Simulation summary

crystal	symmetry	system	theory	result
Mg4In3Ga2	C2/m, No. 12	-	DFT (r2SCAN)	ε2 at 3 eV excluding the intraband (Drude) term 10; ε2 at 5 eV excluding the intraband (Drude) term 2.0
PtSi3As2	P1	at 300 K	DFT (r2SCAN)	frequency ω at which the normalized cumulative κL of 100 nm grains reaches 50% 79 cm^-1; frequency ω at which the normalized cumulative κL of 100 nm grains reaches 90% 128 cm^-1
FeCrO2Br2	Pmm2, No. 25	-	r2SCAN+U+rVV10	number of electrons in occupied 3d states per Fe atom 5.7; mean energy of the filled iron 3d states measured from the valence band edge -6.56 eV; number of electrons in occupied 3d states per Cr atom 4.2; mean energy of the filled chromium 3d states measured from the valence band edge -2.64 eV; number of electrons in occupied 2p states per O atom 5.1; mean energy of the filled oxygen 2p states measured from the valence band edge -4.07 eV
Ba2GeTe4	Ama2	-	hybrid DFT (HSE06)	calculated VBM–CBM gap 1.48 eV